Calculated properties

Task: estimate the r2SCAN result for Nb3CuAl3Si2 (P-62m).
Answer: imaginary part of the interband dielectric function at 0.5 eV 20, imaginary part of the interband dielectric function at 0.75 eV 26, imaginary part of the interband dielectric function at 1 eV 25, imaginary part of the interband dielectric function at 1.25 eV 27, imaginary part of the interband dielectric function at 1.5 eV 37 and imaginary part of the interband dielectric function at 2 eV 27

Q: What does r2SCAN give for SrZn2Ga2 (I4/mmm, tetragonal)?
A: The imaginary part of the interband dielectric function at 3 eV is 14 and the imaginary part of the interband dielectric function at 5 eV is 4.9.

Task: estimate the r2SCAN result for Sc3Zn (Immm, orthorhombic).
Answer: imaginary part of the interband dielectric function at 3 eV 11 and imaginary part of the interband dielectric function at 5 eV 4.5

Q: What does r2SCAN give for YCuAgAl (F-43m, cubic)?
A: The imaginary part of the interband dielectric function at 3 eV is 11 and the imaginary part of the interband dielectric function at 5 eV is 7.4.

Task: estimate the r2SCAN result for LaMg9Ga3 (C2/m, monoclinic).
Answer: imaginary part of the interband dielectric function at 3 eV 9.7 and imaginary part of the interband dielectric function at 5 eV 2.6

Task: estimate the r2SCAN result for La2Rh3IrGe4 (P-4m2, tetragonal).
Answer: imaginary part of the interband dielectric function at 3 eV 12 and imaginary part of the interband dielectric function at 5 eV 9.1

Q: What does r2SCAN give for Sc2Zn (Pnma, orthorhombic)?
A: The imaginary part of the interband dielectric function at 3 eV is 11 and the imaginary part of the interband dielectric function at 5 eV is 4.0.

Task: estimate the r2SCAN result for NaPt3B (P6/mmm, hexagonal).
Answer: imaginary part of the interband dielectric function at 3 eV 10 and imaginary part of the interband dielectric function at 5 eV 4.7

Q: What does r2SCAN give for La2AgAl (Pmm2, orthorhombic)?
A: The imaginary part of the interband dielectric function at 0.5 eV is 72, the imaginary part of the interband dielectric function at 0.75 eV is 54, the imaginary part of the interband dielectric function at 1 eV is 37, the imaginary part of the interband dielectric function at 1.25 eV is 35, the imaginary part of the interband dielectric function at 1.5 eV is 32 and the imaginary part of the interband dielectric function at 2 eV is 22.

Task: estimate the r2SCAN result for anilite Cu7S4.
Answer: imaginary part of the interband dielectric function at 0.5 eV 13, imaginary part of the interband dielectric function at 0.75 eV 6.1, imaginary part of the interband dielectric function at 1 eV 4.2, imaginary part of the interband dielectric function at 1.25 eV 3.2, imaginary part of the interband dielectric function at 1.5 eV 1.6 and imaginary part of the interband dielectric function at 2 eV 2.0

Q: What does r2SCAN give for Cu3Au12Zn (P4/mmm, tetragonal)?
A: The imaginary part of the interband dielectric function at 0.5 eV is 145, the imaginary part of the interband dielectric function at 0.75 eV is 34, the imaginary part of the interband dielectric function at 1 eV is 14, the imaginary part of the interband dielectric function at 1.25 eV is 7.5, the imaginary part of the interband dielectric function at 1.5 eV is 4.1 and the imaginary part of the interband dielectric function at 2 eV is 4.0.

Task: estimate the r2SCAN result for Zr2TaMn (P4mm, tetragonal).
Answer: imaginary part of the interband dielectric function at 3 eV 20 and imaginary part of the interband dielectric function at 5 eV 11